Within r²SCAN, Ba3W2O9 (barium tungsten oxide) [R-3c, No. 167] is found to have a cell volume V (hexagonal axes) of 1251 Å³ and a number of formula units Z of 6.
K2MnCl3 (potassium manganese chloride) [C2/m, No. 12] was studied in r²SCAN+U+rVV10, where its cell volume V equals 722.6 Å³ and its number of atoms in the cell equals 24.
Co3IrSi8 (cobalt iridium silicide) [Pm-3m, No. 221] was studied in r²SCAN, where its cell volume V equals 158.2 Å³ and its number of atoms in the cell equals 12.
Within GGA-PBE, Li2AlInI6 (lithium aluminum indium iodide) [Fm-3m, No. 225] is found to have a cell volume V of 1714 Å³ and a number of formula units Z of 4.
Within GGA-PBEsol, Cd4Hf3SnO12 (cadmium hafnium tin oxide) [P-1, No. 2] is found to have a cell volume V of 245.2 Å³, a number of atoms in the cell of 20 and a volume per atom of 12.26 Å³.
Within LDA, SnHfO4 (tin hafnium oxide) [F-43m, No. 216] is found to have a cell volume V of 690.8 Å³, a number of formula units Z of 4 and a volume per atom of 28.78 Å³.
rock-salt RbBr [Fm-3m, No. 225] was studied in HSEsol, where its cell volume V (Z = 4) equals 320.5 Å³ and its volume per atom equals 40.06 Å³.
CoRh2Zn intermetallic [P4/mmm, No. 123] was studied in r²SCAN, where its cell volume V equals 52.76 Å³ and its number of formula units Z equals 1.
LiNbB4 [P6/mmm] was studied in r²SCAN, where its cell volume V (6 atoms) equals 55.80 Å³.
Within GGA-PBEsol, CaC2N2S2 [C2/c, No. 15] is found to have a cell volume V of 467.7 Å³, a number of formula units Z of 4 and a volume per atom of 16.71 Å³.
Within PET-OMAD-S (machine-learned potential), CsVN2 [Fd-3m] is found to have a cell volume V (32 atoms) of 567.4 Å³.
MgCdHgS3 [Cm] was studied in PET-OMAD-S (machine-learned potential), where its cell volume V equals 289.3 Å³ and its number of formula units Z equals 2.
Ta4Cr3 intermetallic [I4/mmm, No. 139] was studied in MACE-MPA-0 (machine-learned potential), where its cell volume V equals 216.0 Å³ and its number of atoms in the cell equals 14.
Sb4TeSe2 [R3m, No. 160] was studied in r²SCAN+D4, where its cell volume V (hexagonal axes) equals 626.2 Å³ and its number of atoms in the cell equals 21.
Zn2Ga2S2Se3 [P-3m1, No. 164] was studied in LDA, where its cell volume V (9 atoms) equals 182.4 Å³.
Within vdW-DF-cx, TiIrZnAl intermetallic [F-43m, No. 216] is found to have a cell volume V (16 atoms) of 227.2 Å³.